Computed values

Calculations on ZrVO3 (R3c) with r²SCAN+U yield a net moment of 0.00 μB/formula unit.